formula & symmetry & method & result & measured \\
\hline
Ba4As3 & I-43d, cubic & r²SCAN+rVV10 & shear modulus 15.1 GPa; Young's modulus 39.6 GPa; Poisson ratio 0.31; density 5.28 g/cm³; hydrostatic bulk modulus 35.0 GPa; universal anisotropy index 0.57 & - \\
NbScN2 & R-3m, rhombohedral & r2SCAN & shear modulus 164 GPa; Young's modulus 409 GPa & - \\
Ta6C2N & P312, trigonal & r2SCAN & shear modulus 149 GPa; Young's modulus 381 GPa & - \\
MoBaF7 & P2_1/c, monoclinic & r²SCAN+U & shear modulus 10 GPa; Young's modulus 27 GPa & - \\
Cu2BaSi & P6_3/mmc, hexagonal & r2SCAN & shear modulus 28 GPa; Young's modulus 72 GPa & - \\
ZnRhY & Cmcm, orthorhombic & r2SCAN & shear modulus 40.6 GPa; Young's modulus 109 GPa; Poisson ratio 0.34; density 7.59 g/cm³; hydrostatic bulk modulus 109 GPa; universal anisotropy index 0.37 & - \\
La3CTe & P2_1/m, monoclinic & r²SCAN+rVV10 & shear modulus 25.8 GPa; Young's modulus 66.7 GPa; Poisson ratio 0.29; density 6.18 g/cm³; hydrostatic bulk modulus 52.6 GPa; universal anisotropy index 0.94 & - \\
VZrSb & I4/mmm, tetragonal & r2SCAN & shear modulus 44.4 GPa; Young's modulus 118 GPa; Poisson ratio 0.33; density 7.36 g/cm³; hydrostatic bulk modulus 116 GPa; universal anisotropy index 1.6 & - \\
La3Cu4In2 & C2/m & r2SCAN & shear modulus 21.2 GPa; Young's modulus 57.4 GPa; Poisson ratio 0.35; density 7.24 g/cm³; hydrostatic bulk modulus 64.3 GPa; universal anisotropy index 0.87 & - \\
Zr20Y17N40 & R3m, rhombohedral & PBEsol & shear modulus 119 GPa; Young's modulus 297 GPa & - \\
Ga2CrMo5 & P-4m2, tetragonal & r2SCAN & shear modulus 121 GPa; Young's modulus 306 GPa; Poisson ratio 0.26; density 9.48 g/cm³; hydrostatic bulk modulus 217 GPa; universal anisotropy index 0.16 & - \\
NiV2Te2O10 & P-1 & r²SCAN+U & shear modulus 56 GPa; Young's modulus 133 GPa & - \\
Y3Gd5O12 & I2_12_12_1, orthorhombic & r2SCAN & shear modulus 61.1 GPa; Young's modulus 161 GPa; Poisson ratio 0.31; density 6.69 g/cm³; hydrostatic bulk modulus 144 GPa; universal anisotropy index 0.11 & - \\
ZrNb2C3 & Immm & r2SCAN & shear modulus 201 GPa; Young's modulus 489 GPa & - \\
SnPd3Mg2 & Cmmm, orthorhombic & r2SCAN & shear modulus 36.8 GPa; Young's modulus 99.7 GPa; Poisson ratio 0.36; density 8.17 g/cm³; hydrostatic bulk modulus 115 GPa; universal anisotropy index 2.6 & - \\
Pt3TlO4 & Fm-3m, cubic & r2SCAN & shear modulus 47.7 GPa; Young's modulus 131 GPa; Poisson ratio 0.38; density 12.5 g/cm³; hydrostatic bulk modulus 179 GPa; universal anisotropy index 0.21 & - \\
PdSrSi3 & I4mm, tetragonal & r2SCAN & shear modulus 46.8 GPa; Young's modulus 120 GPa; Poisson ratio 0.28; density 4.97 g/cm³; hydrostatic bulk modulus 93.1 GPa; universal anisotropy index 0.22 & - \\
Pd3CuAl2 & P4/mmm & r2SCAN & shear modulus 38.6 GPa; Young's modulus 108 GPa; Poisson ratio 0.40; density 8.75 g/cm³; hydrostatic bulk modulus 171 GPa; universal anisotropy index 11 & - \\
TaPt3 & Pmmn & r2SCAN & shear modulus 97 GPa; Young's modulus 260 GPa & - \\
RhMgGe & Pnma, orthorhombic & r2SCAN & shear modulus 44.7 GPa; Young's modulus 120 GPa; Poisson ratio 0.34; density 6.81 g/cm³; hydrostatic bulk modulus 123 GPa; universal anisotropy index 0.35 & - \\
NaAl(AsO4)F & C2/c & r2SCAN & shear modulus 64.6 GPa; Young's modulus 161 GPa; Poisson ratio 0.25; density 3.91 g/cm³; hydrostatic bulk modulus 102 GPa; universal anisotropy index 0.74 & density 3.92 g/cm³ (durangite, monoclinic, calculated from X-ray cell) \\
Sc2ThLaSb4 & R-3m, rhombohedral & r2SCAN & shear modulus 38 GPa; Young's modulus 95 GPa & - \\
Y4MgAuZn2 & R-3m & r2SCAN & shear modulus 31.4 GPa; Young's modulus 81.1 GPa; Poisson ratio 0.29; density 6.17 g/cm³; hydrostatic bulk modulus 64.6 GPa; universal anisotropy index 0.47 & - \\
SrMnGe2O6 & C2/c & r²SCAN+U & shear modulus 48.6 GPa; Young's modulus 126 GPa; Poisson ratio 0.29; density 4.87 g/cm³; hydrostatic bulk modulus 100 GPa; universal anisotropy index 0.20 & - \\
VU3Sb5 & P6_3/mcm, hexagonal & r2SCAN & shear modulus 42.4 GPa; Young's modulus 107 GPa; Poisson ratio 0.26; density 9.93 g/cm³; hydrostatic bulk modulus 73.0 GPa; universal anisotropy index 0.01 & - \\
Zn3Pd2Y3 & P-62m, hexagonal & r2SCAN & shear modulus 23.5 GPa; Young's modulus 63.9 GPa; Poisson ratio 0.36; density 6.70 g/cm³; hydrostatic bulk modulus 76.9 GPa; universal anisotropy index 0.34 & - \\
CrWSi2 & P4mm, tetragonal & r2SCAN & shear modulus 158 GPa; Young's modulus 389 GPa; Poisson ratio 0.23; density 9.47 g/cm³; hydrostatic bulk modulus 240 GPa; universal anisotropy index 0.75 & - \\
SnMg5Sc6 & Cmmm, orthorhombic & r2SCAN & shear modulus 31.5 GPa; Young's modulus 79.6 GPa; Poisson ratio 0.26; density 3.09 g/cm³; hydrostatic bulk modulus 56.3 GPa; universal anisotropy index 5.2 & - \\
Ni2La3 & C2/m, monoclinic & r2SCAN & shear modulus 12.5 GPa; Young's modulus 34.1 GPa; Poisson ratio 0.36; density 6.81 g/cm³; hydrostatic bulk modulus 39.9 GPa; universal anisotropy index 1.4 & - \\
Sn4Ba & Cmcm, orthorhombic & r2SCAN & shear modulus 19.5 GPa; Young's modulus 50.7 GPa; Poisson ratio 0.30; density 6.63 g/cm³; hydrostatic bulk modulus 41.8 GPa; universal anisotropy index 0.49 & - \\
Sc3NiPd2 & P4/mmm & r2SCAN & shear modulus 43 GPa; Young's modulus 116 GPa & - \\
Ti3Hf4Li6Na6S18 & P-1, triclinic & r2SCAN & shear modulus 33 GPa; Young's modulus 81 GPa & - \\